Simulation summary

Within PET-OMAD-S (machine-learned potential), PbN3I (P21/m) (remark: without LO-TO splitting) is found to have a highest-frequency Γ mode without LO–TO splitting of 2092 1/cm.